Calculated properties

With r²SCAN, we obtain for Y2Cu3Ag in P4mm a permittivity at 633 nm (ε1) of 3.5 and a permittivity at 633 nm (ε2) of 17.